* orthorhombic manganese indium oxide MnIn₂O₅ (Pnma, orthorhombic): r2SCAN+U electron effective mass for density of states calculations 0.91 m0, effective DOS Nc (T = 300 K) 2.2e+19 cm^-3, ΔE to next CB (same spin) 0.00 eV, hole eff. mass 0.93 m0, hole density-of-states effective mass 3.7 m0, VB effective density of states at 300 K 1.8e+20 cm^-3
* monoclinic HfTeSe (C2/m, monoclinic), temp. 300 K: r2SCAN+rVV10 ω at 50% κph accumulation 36 cm⁻¹, ω at 90% κph accumulation 87 cm⁻¹